Computed values

Calculations on AgAuF5 (P-1, No. 2) with r2SCAN meta-GGA yield a ratio of bulk modulus to shear modulus of 2.50, a longitudinal sound velocity v_L of 2.83 km s⁻¹, a shear sound velocity of 1.45 km s⁻¹, an average sound speed v_avg of 1.62 km s⁻¹, a Debye characteristic temperature of 194 K and a κ_min of 0.52 W m⁻¹ K⁻¹.

Calculations on Sr6YFe(BO3)6 (R-3, No. 148) with r²SCAN+U yield a ratio of bulk modulus to shear modulus of 1.82, a longitudinal sound velocity v_L of 5.93 km s⁻¹, a shear sound velocity of 3.34 km s⁻¹, an average sound speed v_avg of 3.72 km s⁻¹, a Debye characteristic temperature of 479 K and a κ_min of 1.3 W m⁻¹ K⁻¹.

With r2SCAN meta-GGA, we obtain for CaAsP (Pm) a ratio of bulk modulus to shear modulus of 1.54, a longitudinal sound velocity v_L of 5.27 km s⁻¹, a shear sound velocity of 3.11 km s⁻¹, an average sound speed v_avg of 3.44 km s⁻¹, a Debye characteristic temperature of 367 K and a κ_min of 0.82 W m⁻¹ K⁻¹.

With r2SCAN meta-GGA, we obtain for β-Y5Mg24 (remark: metallic, and in good metals electrons carry most of the heat) a ratio of bulk modulus to shear modulus of 1.85, a longitudinal sound velocity v_L of 5.46 km s⁻¹, a shear sound velocity of 3.06 km s⁻¹, an average sound speed v_avg of 3.41 km s⁻¹, a Debye characteristic temperature of 349 K and a κ_min of 0.76 W m⁻¹ K⁻¹.

With r2SCAN meta-GGA, we obtain for La3Zn2Al9 (Immm) (remark: metallic, and in good metals electrons carry most of the heat) a ratio of bulk modulus to shear modulus of 1.38, a longitudinal sound velocity v_L of 5.67 km s⁻¹, a shear sound velocity of 3.44 km s⁻¹, an average sound speed v_avg of 3.80 km s⁻¹, a Debye characteristic temperature of 412 K and a κ_min of 0.93 W m⁻¹ K⁻¹.

Calculations on Bi2SnS4 (C2/m, No. 12) with r²SCAN+rVV10 yield a ratio of bulk modulus to shear modulus of 2.29, a longitudinal sound velocity v_L of 3.44 km s⁻¹, a shear sound velocity of 1.80 km s⁻¹, an average sound speed v_avg of 2.02 km s⁻¹, a Debye characteristic temperature of 200 K and a κ_min of 0.43 W m⁻¹ K⁻¹.

Calculations on V2W3Cr (Cmmm) with r2SCAN meta-GGA (remark: metallic, and in good metals electrons carry most of the heat) yield a ratio of bulk modulus to shear modulus of 2.60, a longitudinal sound velocity v_L of 5.48 km s⁻¹, a shear sound velocity of 2.76 km s⁻¹, an average sound speed v_avg of 3.10 km s⁻¹, a Debye characteristic temperature of 382 K and a κ_min of 1.0 W m⁻¹ K⁻¹.

Calculations on CaScAl4 (F-43m) with r2SCAN meta-GGA (remark: metallic, and in good metals electrons carry most of the heat) yield a ratio of bulk modulus to shear modulus of 1.35, a longitudinal sound velocity v_L of 7.43 km s⁻¹, a shear sound velocity of 4.53 km s⁻¹, an average sound speed v_avg of 5.01 km s⁻¹, a Debye characteristic temperature of 554 K and a κ_min of 1.3 W m⁻¹ K⁻¹.

Calculations on Zr2TiNi2Pd2As4 (Pm) with r2SCAN meta-GGA (remark: metallic, and in good metals electrons carry most of the heat) yield a ratio of bulk modulus to shear modulus of 2.30, a longitudinal sound velocity v_L of 5.34 km s⁻¹, a shear sound velocity of 2.80 km s⁻¹, an average sound speed v_avg of 3.13 km s⁻¹, a Debye characteristic temperature of 365 K and a κ_min of 0.93 W m⁻¹ K⁻¹.

With r2SCAN meta-GGA, we obtain for Ti8Sn4ON3 (P-3m1, No. 164) (remark: metallic, and in good metals electrons carry most of the heat) a ratio of bulk modulus to shear modulus of 2.11, a longitudinal sound velocity v_L of 5.80 km s⁻¹, a shear sound velocity of 3.13 km s⁻¹, an average sound speed v_avg of 3.49 km s⁻¹, a Debye characteristic temperature of 426 K and a κ_min of 1.1 W m⁻¹ K⁻¹.

With r²SCAN+U, we obtain for BaNd2Mn2O7 (I4/mmm) (remark: metallic, and in good metals electrons carry most of the heat) a ratio of bulk modulus to shear modulus of 2.02, a longitudinal sound velocity v_L of 6.19 km s⁻¹, a shear sound velocity of 3.38 km s⁻¹, an average sound speed v_avg of 3.77 km s⁻¹, a Debye characteristic temperature of 477 K and a κ_min of 1.3 W m⁻¹ K⁻¹.

With r2SCAN meta-GGA, we obtain for Y13Co2 (P-1, No. 2) (remark: metallic, and in good metals electrons carry most of the heat) a ratio of bulk modulus to shear modulus of 1.68, a longitudinal sound velocity v_L of 3.88 km s⁻¹, a shear sound velocity of 2.24 km s⁻¹, an average sound speed v_avg of 2.48 km s⁻¹, a Debye characteristic temperature of 237 K and a κ_min of 0.48 W m⁻¹ K⁻¹.

Calculations on RbAuO (I4/mmm, No. 139) with r2SCAN meta-GGA yield a ratio of bulk modulus to shear modulus of 2.37, a longitudinal sound velocity v_L of 2.65 km s⁻¹, a shear sound velocity of 1.37 km s⁻¹, an average sound speed v_avg of 1.54 km s⁻¹, a Debye characteristic temperature of 159 K and a κ_min of 0.36 W m⁻¹ K⁻¹.

With r²SCAN+rVV10, we obtain for Ba3GaSb (C2/m, No. 12) (remark: metallic, and in good metals electrons carry most of the heat) a ratio of bulk modulus to shear modulus of 2.12, a longitudinal sound velocity v_L of 2.69 km s⁻¹, a shear sound velocity of 1.45 km s⁻¹, an average sound speed v_avg of 1.62 km s⁻¹, a Debye characteristic temperature of 140 K and a κ_min of 0.26 W m⁻¹ K⁻¹.

Calculations on LaRuRhAs2 (I-4m2) with r2SCAN meta-GGA (remark: metallic, and in good metals electrons carry most of the heat) yield a ratio of bulk modulus to shear modulus of 2.70, a longitudinal sound velocity v_L of 4.44 km s⁻¹, a shear sound velocity of 2.21 km s⁻¹, an average sound speed v_avg of 2.48 km s⁻¹, a Debye characteristic temperature of 275 K and a κ_min of 0.68 W m⁻¹ K⁻¹.

Calculations on BaV2O2F8 (P-1, No. 2) with r²SCAN+rVV10 yield a ratio of bulk modulus to shear modulus of 1.68, a longitudinal sound velocity v_L of 4.03 km s⁻¹, a shear sound velocity of 2.32 km s⁻¹, an average sound speed v_avg of 2.57 km s⁻¹, a Debye characteristic temperature of 326 K and a κ_min of 0.87 W m⁻¹ K⁻¹.

With r2SCAN meta-GGA, we obtain for V6AuAl5 (Immm, No. 71) (remark: metallic, and in good metals electrons carry most of the heat) a ratio of bulk modulus to shear modulus of 1.40, a longitudinal sound velocity v_L of 6.40 km s⁻¹, a shear sound velocity of 3.87 km s⁻¹, an average sound speed v_avg of 4.28 km s⁻¹, a Debye characteristic temperature of 519 K and a κ_min of 1.3 W m⁻¹ K⁻¹.

Calculations on BiScO4 (Cmmm, No. 65) with r2SCAN meta-GGA yield a ratio of bulk modulus to shear modulus of 2.09, a longitudinal sound velocity v_L of 6.30 km s⁻¹, a shear sound velocity of 3.41 km s⁻¹, an average sound speed v_avg of 3.80 km s⁻¹, a Debye characteristic temperature of 483 K and a κ_min of 1.3 W m⁻¹ K⁻¹.

Calculations on SrAuAl2 (Cmcm, No. 63) with r2SCAN meta-GGA (remark: metallic, and in good metals electrons carry most of the heat) yield a ratio of bulk modulus to shear modulus of 1.50, a longitudinal sound velocity v_L of 4.18 km s⁻¹, a shear sound velocity of 2.48 km s⁻¹, an average sound speed v_avg of 2.75 km s⁻¹, a Debye characteristic temperature of 288 K and a κ_min of 0.63 W m⁻¹ K⁻¹.

Calculations on Cr2MnC (Cmcm, No. 63) with r2SCAN meta-GGA (remark: metallic, and in good metals electrons carry most of the heat) yield a ratio of bulk modulus to shear modulus of 1.15, a longitudinal sound velocity v_L of 6.81 km s⁻¹, a shear sound velocity of 4.32 km s⁻¹, an average sound speed v_avg of 4.75 km s⁻¹, a Debye characteristic temperature of 652 K and a κ_min of 1.8 W m⁻¹ K⁻¹.

With r²SCAN+rVV10, we obtain for CaMo2O5(SeO3)2 (P-1) a ratio of bulk modulus to shear modulus of 1.52, a longitudinal sound velocity v_L of 4.39 km s⁻¹, a shear sound velocity of 2.60 km s⁻¹, an average sound speed v_avg of 2.88 km s⁻¹, a Debye characteristic temperature of 357 K and a κ_min of 0.92 W m⁻¹ K⁻¹.

With r2SCAN meta-GGA, we obtain for Ta2Rh2InSb (I-42d, No. 122) a ratio of bulk modulus to shear modulus of 2.44, a longitudinal sound velocity v_L of 4.89 km s⁻¹, a shear sound velocity of 2.52 km s⁻¹, an average sound speed v_avg of 2.82 km s⁻¹, a Debye characteristic temperature of 312 K and a κ_min of 0.76 W m⁻¹ K⁻¹.

With r2SCAN meta-GGA, we obtain for Sc2ZrNi4Si4 (Immm) (remark: metallic, and in good metals electrons carry most of the heat) a ratio of bulk modulus to shear modulus of 1.47, a longitudinal sound velocity v_L of 7.35 km s⁻¹, a shear sound velocity of 4.39 km s⁻¹, an average sound speed v_avg of 4.86 km s⁻¹, a Debye characteristic temperature of 600 K and a κ_min of 1.5 W m⁻¹ K⁻¹.

Calculations on C5H11NNiO7S (P21) with r²SCAN+rVV10 yield a ratio of bulk modulus to shear modulus of 2.95, a longitudinal sound velocity v_L of 4.32 km s⁻¹, a shear sound velocity of 2.09 km s⁻¹, an average sound speed v_avg of 2.35 km s⁻¹, a Debye characteristic temperature of 337 K and a κ_min of 1.1 W m⁻¹ K⁻¹.

With r2SCAN meta-GGA, we obtain for PrNiB4 (I4/mmm, No. 139) (remark: metallic, and in good metals electrons carry most of the heat) a ratio of bulk modulus to shear modulus of 1.25, a longitudinal sound velocity v_L of 7.86 km s⁻¹, a shear sound velocity of 4.89 km s⁻¹, an average sound speed v_avg of 5.39 km s⁻¹, a Debye characteristic temperature of 729 K and a κ_min of 2.0 W m⁻¹ K⁻¹.

With r2SCAN meta-GGA, we obtain for BaY(BO3)2 (R-3, No. 148) (remark: metallic, and in good metals electrons carry most of the heat) a ratio of bulk modulus to shear modulus of 2.82, a longitudinal sound velocity v_L of 5.35 km s⁻¹, a shear sound velocity of 2.62 km s⁻¹, an average sound speed v_avg of 2.95 km s⁻¹, a Debye characteristic temperature of 361 K and a κ_min of 1.0 W m⁻¹ K⁻¹.

Calculations on Cd2Sn2AsP3 (C2, No. 5) with r²SCAN+rVV10 yield a ratio of bulk modulus to shear modulus of 2.19, a longitudinal sound velocity v_L of 4.54 km s⁻¹, a shear sound velocity of 2.42 km s⁻¹, an average sound speed v_avg of 2.70 km s⁻¹, a Debye characteristic temperature of 272 K and a κ_min of 0.60 W m⁻¹ K⁻¹.

Calculations on Pd5AuSi (P4/mmm, No. 123) with r2SCAN meta-GGA (remark: metallic, and in good metals electrons carry most of the heat) yield a ratio of bulk modulus to shear modulus of 3.21, a longitudinal sound velocity v_L of 4.60 km s⁻¹, a shear sound velocity of 2.16 km s⁻¹, an average sound speed v_avg of 2.43 km s⁻¹, a Debye characteristic temperature of 290 K and a κ_min of 0.80 W m⁻¹ K⁻¹.

With r2SCAN meta-GGA, we obtain for MgAu2F12 (C2/c, No. 15) a ratio of bulk modulus to shear modulus of 1.70, a longitudinal sound velocity v_L of 3.06 km s⁻¹, a shear sound velocity of 1.75 km s⁻¹, an average sound speed v_avg of 1.95 km s⁻¹, a Debye characteristic temperature of 247 K and a κ_min of 0.66 W m⁻¹ K⁻¹.

With r2SCAN meta-GGA, we obtain for LaCo4Ge6 (I-42m, No. 121) (remark: metallic, and in good metals electrons carry most of the heat) a ratio of bulk modulus to shear modulus of 2.08, a longitudinal sound velocity v_L of 5.34 km s⁻¹, a shear sound velocity of 2.89 km s⁻¹, an average sound speed v_avg of 3.22 km s⁻¹, a Debye characteristic temperature of 384 K and a κ_min of 0.99 W m⁻¹ K⁻¹.

Calculations on Y4IrTe2S (P2/m, No. 10) with r²SCAN+rVV10 (remark: metallic, and in good metals electrons carry most of the heat) yield a ratio of bulk modulus to shear modulus of 1.90, a longitudinal sound velocity v_L of 4.28 km s⁻¹, a shear sound velocity of 2.38 km s⁻¹, an average sound speed v_avg of 2.65 km s⁻¹, a Debye characteristic temperature of 266 K and a κ_min of 0.57 W m⁻¹ K⁻¹.

Calculations on LaMg4Pd2 (P42/mnm, No. 136) with r2SCAN meta-GGA (remark: metallic, and in good metals electrons carry most of the heat) yield a ratio of bulk modulus to shear modulus of 2.52, a longitudinal sound velocity v_L of 4.37 km s⁻¹, a shear sound velocity of 2.23 km s⁻¹, an average sound speed v_avg of 2.50 km s⁻¹, a Debye characteristic temperature of 268 K and a κ_min of 0.64 W m⁻¹ K⁻¹.